1. Cr3O4F2 in P4_2/mnm: r²SCAN+rVV10 cell volume (18 atoms) 179.1 Å³, volume per atom 9.950 Å³
2. monoclinic FePO4 in P2_1/c: r²SCAN+U cell volume (Z = 4) 332.9 Å³
3. CsYCdSe3 in Cmcm: r²SCAN+rVV10 cell volume 745.2 Å³, number of formula units Z 4, volume per atom 31.05 Å³
4. NbRhIr2 in P4/mmm: DFT-r2SCAN cell volume (4 atoms) 58.80 Å³